Calculated properties

amorphous Fe89Hf11 by r2SCAN (remark: a learned potential made the glass; some cells are partly ordered) → phonon entropy S$_{ph}$ (T = 300 K) 3.72 k_B per atom, E$_{ZPE}$ 35.1 meV atom⁻¹